crystal & symmetry & system & functional & remark & result \\
\hline
barium orthogermanate & P2₁/c & at 300 K & DFT-r2SCAN & - & ω at 50% κph accumulation 39 cm-1; ω at 90% κph accumulation 337 cm-1 \\
TaNbWMo intermetallic & F-43m & - & PET-OMat-S (machine-learned potential) & - & heat of formation -0.09 eV/atom \\
La₂Pt₂Ga intermetallic & Cmmm & - & DFT-r2SCAN & - & ε1 at 633 nm -3.3; imaginary relative permittivity (2nk) at 633 nm 15 \\
Co₂CuPtRu₂Si₆ & Pm & - & MACE-MPA-0 (machine-learned potential) & doubtful: it relaxed to a cell whose proportions differ from the given one's by over 8% & volume per atom 14.3 Å³ per atom \\
BaIr₂In₉ intermetallic & P6/mmm & - & DFT-r2SCAN & - & heat of formation -0.40 eV/atom \\
RhNiP & P-62m & - & optB88-vdW & - & DOS near EF (about ±0.2 eV) 0.481 states/eV per atom \\
Imma SiB₃(110) covered by P4/nmm CuMnAs(100) & - & - & r2SCAN+rVV10 & - & shortest distance across the interface 2.07 angstrom; interface dipole -0.06 eV \\
CsLaTe2 & R3m & - & PET-OMat-S+D3(BJ) (machine-learned potential) & - & G_VRH 12.88 GPa; Hill-averaged Young's modulus 33.11 GPa; stiffness matrix element C11 40.59 GPa; stiffness matrix element C12 17.47 GPa; stiffness matrix element C13 17.53 GPa; stiffness matrix element C33 46.00 GPa \\